First-principles data

Compound; Space group; Functional; Density of states at the Fermi energy [per eV per atom]
In3La2Y2; Cmmm; DFT-r2SCAN; 0.59
ZrRh; Pm-3m; DFT-r2SCAN; 0.93
AlGdPt2Si; P4/nmm; DFT-r2SCAN; 0.54
Cu4Ga3La2Pd; P-4m2; DFT-r2SCAN; 0.59